[revTPSS] Pb2ZrRuO6 (space group P4/mmm) (remark: another spin order may be lower): net moment per formula unit = 2.05 μB
[r²SCAN+rVV10] B2As (space group Fddd): total spin moment = 0.00 μB/formula unit
[PBEsol] Sc4Fe3RuIn4 (space group Imm2) (remark: doubtful: the run may have ended in a false, metastable or unconverged electronic or spin state; another spin order may be lower): magnetic moment per formula unit = 3.04 μB
[r²SCAN+rVV10] Fe3Co3Si2 (space group R3m): net moment = 11.00 μB/formula unit
[r2SCAN] EuOBr (europium oxybromide) (space group P4/nmm) (remark: the magnetic order is undecided): magnetic moment = 6.0 μB per formula unit
[r²SCAN+U] 6H-cesium manganese fluoride: total spin moment per formula unit = 0.00 μB
[r2SCAN] KNiF3 (potassium nickel trifluoride) (space group I4/mcm) (remark: not the ground state): net moment per formula unit = 2.0 μB
[r2SCAN] CoMnFe2O6 (space group R3) (remark: the magnetic order is undecided): net magnetisation = 0.00 μB per formula unit
[r2SCAN] In(NH3)F3 (space group R3c): magnetic moment per formula unit = 0.00 μB
[r2SCAN] LiY2AlSi2 (space group P-62m): total magnetic moment per formula unit = 0.69 μB
[r2SCAN] L10 FeNi (space group P4/mmm): net magnetisation = 3.52 μB per formula unit
[r2SCAN] SrZrGe2O7 (space group P21/c): net magnetic moment = 0.00 μB per formula unit
[r2SCAN] Sm2O3 (space group C2/m) (remark: 4f moments left out): magnetic moment = 0.00 μB per formula unit
[r2SCAN] Tb2Pd7Au7 (space group P-42m) (remark: 4f moments left out): total magnetic moment = 0.00 μB per formula unit
[r2SCAN] Ca6HfO8 (space group Fm-3m): net magnetic moment = 0.00 μB/formula unit
[r2SCAN] ScOsSi (space group Pnma): net magnetic moment per f.u. = 0.00 μ_B